Computed values

beta-tridymite SiO₂ (#194)
functional: r²SCAN
shear elastic modulus: 58 GPa
Young's modulus E: 154 GPa
experiment: SiO2 (amorphous): shear modulus 32 GPa (293 K); SiO2 (amorphous, fused quartz): Young's modulus 73 GPa

DyTlTe₄ (#125)
functional: r2SCAN+rVV10
shear elastic modulus: 21 GPa
Young's modulus E: 52 GPa

Sr2In3Bi3 (Pmmm)
functional: r2SCAN+rVV10
shear elastic modulus: 18.1 GPa
Young's modulus E: 47.2 GPa
Poisson's coefficient ν: 0.31
mass per unit volume: 7.92 g/cm3
bulk modulus under hydrostatic loading: 40.5 GPa
elastic anisotropy index Aᵁ: 0.40

Y₂TeS (#166)
functional: r2SCAN+rVV10
shear elastic modulus: 41.3 GPa
Young's modulus E: 106 GPa
Poisson's coefficient ν: 0.28
mass per unit volume: 5.65 g/cm3
bulk modulus under hydrostatic loading: 81.1 GPa
elastic anisotropy index Aᵁ: 2.1